Calculated properties

compound & symmetry & system & theory & remark & surface electron affinity [eV] \\
\hline
CdLi$_{2}$SiO$_{4}$(010) slab & #31 & top layer Li$_{2}$O$_{2}$, then O, from the bulk band edges & r2SCAN meta-GGA & - & 2.9 \\
AlNiLa$_{3}$S$_{7}$(11$\bar{2}$0) slab & #173 & top layer half a layer of S, then half a layer of Ni$_{2}$Al$_{2}$S$_{2}$, half a layer of S and La, from the bulk band edges & r2SCAN meta-GGA & - & 4.0 \\
GaCu$_{2}$LaSr$_{2}$O$_{7}$(100) slab & #46 & top layer half a layer of La, then 2 O, from the bulk band edges & r2SCAN meta-GGA & The ionisation energy lies outside the usual range, so it may be wrong & 0.9 \\
CdCu$_{2}$SiTe$_{2}$S$_{2}$(110) slab & #5 & top layer half a layer of Cd, then S, from the bulk band edges & HSE06 hybrid DFT & - & 4.0 \\
CdZn4Se4S & Imm2 & (152) surface, ending in CdZn4Se4S over CdZn4Se4S, from the bulk band edges & HSE06 hybrid DFT & - & 4.1 \\
NiCsCl$_{3}$(11$\bar{2}$0) slab & #194 & top layer half a layer of CsNiCl, then Cl, from the bulk band edges & HSE06 hybrid DFT & - & 2.2 \\
Hf3N4 & C2/m & (001) surface, 10.8 Å film & r2SCAN meta-GGA & - & 3.4 \\
VCa$_{2}$O$_{4}$(010) slab & #55 & top layer CaO, then O, from the bulk band edges & r²SCAN+U & - & 1.8 \\
AlGaBAs$_{3}$(010) slab & #8 & film thickness 7.5 Å & r²SCAN+rVV10 & - & 4.4 \\
Al$_{6}$Sr$_{2}$O$_{11}$(010) slab & #58 & top layer O, then Al$_{2}$O$_{2}$, from the bulk band edges & HSE06 hybrid DFT & - & 1.5 \\
ZrP$_{2}$S$_{7}$(111) slab & #70 & top layer 2 S, then S, P and 2 S, from the bulk band edges & HSE06 hybrid DFT & - & 4.3 \\
ordered Mg$_{0.2}$Cd$_{0.8}$Te(001) slab & #119 & top layer half a layer of Cd, then Te, Cd, Te, Cd, Te and Cd, from the bulk band edges & r²SCAN+rVV10 & - & 3.9 \\